Simulation summary

DFT-r2SCAN run on In2GaBSb2P2 in Pmm2 finished: volume of the unit cell (Z = 1) = 194.8 Å³
DFT-r2SCAN run on Ga5As3Sb2 in R3m finished: volume of the unit cell (hexagonal axes, 30 atoms) = 756.6 Å³